Q: What does r²SCANh give for Ba2HfS4 (barium hafnium sulfide) in I4/mmm?
A: The total magnetic moment is 0.00 μB/formula unit.

Task: estimate the r²SCAN+U+rVV10 result for iron(II) fluoride in P2/m.
Answer: total magnetic moment 2.00 μB/formula unit

Task: estimate the r²SCAN result for Ni6S5 (nickel sulfide) in Cmc21.
Answer: total magnetic moment 0.00 μB/formula unit

Task: estimate the r²SCAN+rVV10 result for Y2TeI2 in R-3m.
Answer: total magnetic moment 0.00 μB/formula unit

Task: estimate the MS-B86bl result for U2O2Te in I4/mmm.
Answer: total magnetic moment 5.99 μB/formula unit

Q: What does r²SCAN+D4 give for Hg3TeSe2 in C2?
A: The total magnetic moment is 0.00 μB/formula unit.

Q: What does r²SCAN give for TbCuO2 (terbium copper oxide) in R-3m (remark: 4f moments left out)?
A: The total magnetic moment is 0.00 μB/formula unit.

Task: estimate the r²SCAN result for Ti8CrBi2 in Immm.
Answer: total magnetic moment 0.00 μB/formula unit